Computed values

When hexagonal bromide of Millon's base is calculated with r2SCAN+rVV10, the volume of the conventional unit cell (16 atoms) is 429.0 Å³ and the volume per atom is 26.81 Å³. When TaSTe (F-43m) is calculated with DFT (PBE), the volume of the conventional unit cell is 1203 Å³, the number of formula units Z is 16 and the volume per atom is 25.07 Å³. We ran r2SCAN50 on MnZnF4 (P-1) (remark: not the ground state) and found that its volume of the conventional unit cell (24 atoms) is 282.7 Å³. We ran r2SCAN+U on La2MnMoO6 (P21/c) and found that its volume of the conventional unit cell (20 atoms) is 265.4 Å³.